DFT results

DFT-r2SCAN run on Bi2CuScS5 (Cmc21) finished: mean Bader basin volume (Bi) = 24.1 Å³, mean Bader basin volume (Cu) = 13.3 Å³, mean Bader basin volume (Sc) = 10.2 Å³, mean Bader basin volume (S) = 27.0 Å³
DFT-r2SCAN run on Ca3Zn2In (P4/mmm) finished: width of hyperbolic range = 0.00 eV, mean interband ε2 from 800 to 2500 nm = 15
r2SCAN + spin-orbit coupling run on monoclinic RuPSe (P21/c) (remark: The undoped crystal's own electrons and holes change the coefficient by 10 μV/K or more up to 10¹⁹ per cm³ at 600 K and up to 10²⁰ at 900 K, and the second set's often at heavier doping and lower temperature too. Those values hang on the gap, and on giving electrons and holes the same relaxation time. r2SCAN usually makes a gap too narrow. HSE06 gives these bands a gap of 0.81 eV) finished: undoped conductivity over relaxation time (300 K) = 0.0035 ×10¹⁸ per Ω m s, undoped conductivity over relaxation time (600 K) = 0.23 ×10¹⁸ per Ω m s, undoped conductivity over relaxation time (900 K) = 1.2 ×10¹⁸ per Ω m s
HSE06 + spin-orbit coupling run on alpha-Sb2Te3 finished: undoped Seebeck coefficient (c, 600 K) = 278 μV/K, undoped Seebeck coefficient (c, 900 K) = 228 μV/K
DFT-r2SCAN run on triclinic Ce6Si4S17 (P-1) finished: distance to the next valence band of its spin = 0.00 eV, distance to the valence top of the other spin = 0.17 eV
DFT-HSE06 run on hexagonal BaAgAs (P63/mmc), selenium at the arsenic position (Se(As)) finished: transition level above valence band (+1/0) = 0.69 eV, transition level below conduction band (+1/0) = 0.00 eV
SCAN+rVV10 run on tetragonal Ga2AlBSb4 (P-42m) finished: volume = 25.8 Å³/atom
r2SCAN+rVV10 run on orthorhombic TlCuThSe3 (Cmcm) finished: mean Bader basin volume (Tl) = 29.9 Å³, mean Bader basin volume (Cu) = 14.7 Å³, mean Bader basin volume (Th) = 21.4 Å³, mean Bader basin volume (Se) = 31.9 Å³
r2SCAN+rVV10 with HSE06 band edges run on rhombohedral RbSmS2(0001)/cubic GaAs(111)A, lattice match 2 (remark: 4f levels left out) finished: valence offset (film less substrate) = 0.842 eV, conduction offset (film less substrate) = 2.63 eV
DFT-HSE06 run on beta-Bi2Ti4O11, +2% biaxial strain in the (001) plane finished: longest distance from Bi to its first shell of neighbours = 2.470 Å, strain normal to the (001) plane = -1.748 %
r2SCAN+rVV10 run on LiSrAl2 (Cmcm), (010) surface finished: surface energy = 0.63 J/m2
DFT-HSE06 run on cubic PdLiIn2 (Fm-3m) finished: lowest optical phonon at the zone centre (negative if imaginary) = 120.0 cm⁻¹
DFT-r2SCAN run on orthorhombic Na2CuAlAs2 (Ibam) finished: energy above hull = 0.0 meV/atom, cohesive energy = 3.11 eV/atom, density = 4.05 g/cm³
r2SCAN+U run on orthorhombic GeVO4 (Cmmm) finished: hole mass (along c) = 1.4 m_e
DFT-r2SCAN run on fergusonite GdNbO4(010) slab, top layer 2 O, then Gd finished: moment within spheres of topmost atoms (Gd) = 6.85 μB
r2SCAN+rVV10 run on orthorhombic TcC5O5Br (Pnma) finished: volume = 16.4 Å³/atom